Simulation summary

Formula & Space group & Method & Remark & Result \\
\hline
CuZnP & F-43m & r²SCAN & - & net moment 0.00 μB/formula unit \\
Tl$_{16}$Hg$_7$RuTe$_{16}$ & P1 & r2SCAN+rVV10 & the magnetic order is undecided & total magnetic moment 2.0 μB/formula unit \\
CaN & R$\bar{3}$m & r²SCAN & the magnetic order is undecided & total magnetic moment 0.00 μB per formula unit \\
MoCuSi$_2$ & C2/c & r²SCAN & - & net moment per formula unit 0.00 μB \\
tetraphosphorus triselenide (P$_4$Se$_3$) & R3m & r2SCAN+rVV10 & - & magnetic moment per formula unit 0.00 μB \\
MnVCl$_6$ & C2 & r2SCAN+U & - & magnetic moment 6.0 μB/formula unit \\
HfIrGa & P$\bar{6}$2m & r²SCAN & the magnetic order is undecided & net magnetic moment per f.u. 0.07 μB \\
Co$_2$I$_3$Cl & I4$_1$/acd & r2SCAN+rVV10 & - & total magnetic moment per formula unit 0.00 μB \\
Zr2VN3 & Immm & GGA-PBE & other calculations of this phase find no net moment & total magnetic moment per formula unit 1.47 μB \\
Gd2CuO4 & I4/mmm & HSE03 & other calculations of this phase find no net moment & net moment per formula unit 13.96 μB \\
CsRbMnO3 & Cmce & PBE+U & another spin order may be lower & total magnetic moment 3.0 μB/formula unit \\
Mn$_2$Co$_3$Ge & P$\bar{3}$m1 & WC & - & net magnetic moment 9.01 μB per formula unit \\
RbMnF4·H2O & C2/c & r2SCAN+U & - & total spin moment 0.00 μB per formula unit \\
BaSrHf2O6 (barium strontium hafnium oxide) & No. 51 & r2SCAN+rVV10 & - & magnetic moment per formula unit 0.00 μB \\
Ca$_2$MnSb$_2$ & Ibam & r²SCAN & - & magnetic moment 0.00 μB per formula unit \\
hafnium monochloride (HfCl) & R$\bar{3}$m & r2SCAN+rVV10 & - & magnetic moment per formula unit 0.00 μB \\
LiFeBr$_2$I$_2$ & C2 & WC & - & magnetic moment 0.00 μB per formula unit \\
Ti$_3$IrBe$_3$Si$_2$ & P$\bar{6}$2m & r²SCAN & - & magnetic moment 0.54 μB per formula unit \\
Sm5Mg12Ru4Cd3 & Cmmm & r²SCAN & 4f moments left out & magnetic moment 0.00 μB per formula unit \\
palladium phosphide sulfide (PdPS) & Pbcn & r2SCAN+rVV10 & - & net moment 0.00 μB/formula unit \\
SrCuSeF & P4/nmm & r²SCAN & - & total magnetic moment 0.00 μB per formula unit \\
cubic CoSe2 & Pa-3 & rev-vdW-DF2 & - & total spin moment 0.10 μB per formula unit \\
TlPaO$_3$ & Pm$\bar{3}$m & r²SCAN & - & total spin moment 0.00 μB per formula unit \\
ZrMo2O5 & Cmcm & r²SCAN & - & net magnetic moment 0.00 μB/formula unit \\